Computed values

We ran r²SCAN on Al6Cu6Ti (space group Immm) and found that its plasma frequency ω_p is 3.80 eV, its RMS Fermi velocity is 5.49 ×10⁵ m/s, its electrical resistivity times electron MFP is 20.1 ×10⁻¹⁶ Ω m², its min. plasma freq. is 3.24 eV, its largest intraband plasma frequency is 4.55 eV and its ρλ product along the best axis is 14.1 ×10⁻¹⁶ Ω m². We ran r²SCAN on Pt3Rh3Ta2 (space group Pmmm) and found that its plasma frequency ω_p is 3.58 eV, its RMS Fermi velocity is 3.88 ×10⁵ m/s, its electrical resistivity times electron MFP is 17.8 ×10⁻¹⁶ Ω m², its min. plasma freq. is 3.28 eV, its largest intraband plasma frequency is 3.76 eV and its ρλ product along the best axis is 16.3 ×10⁻¹⁶ Ω m². When Zr2Ni9In (space group P4/mmm) is calculated with r²SCAN, the plasma frequency ω_p is 2.26 eV, the RMS Fermi velocity is 2.27 ×10⁵ m/s, the electrical resistivity times electron MFP is 28.2 ×10⁻¹⁶ Ω m², the min. plasma freq. is 2.08 eV, the largest intraband plasma frequency is 2.35 eV and the ρλ product along the best axis is 26.3 ×10⁻¹⁶ Ω m². We ran r²SCAN on AlNi9Sb2 (space group P4/mmm) and found that its plasma frequency ω_p is 2.39 eV, its RMS Fermi velocity is 2.74 ×10⁵ m/s, its electrical resistivity times electron MFP is 24.9 ×10⁻¹⁶ Ω m², its min. plasma freq. is 1.87 eV, its largest intraband plasma frequency is 2.61 eV and its ρλ product along the best axis is 21.1 ×10⁻¹⁶ Ω m².